Simulation summary

HSE run on tetragonal Ga2GeSe (I-42d, tetragonal) finished: unit cell volume (Z = 4) = 384.4 Å³, volume per atom = 24.03 Å³
r²SCAN run on orthorhombic Al6Fe6Sc (Immm, orthorhombic) finished: unit-cell volume = 355.7 Å³, number of atoms in the cell = 26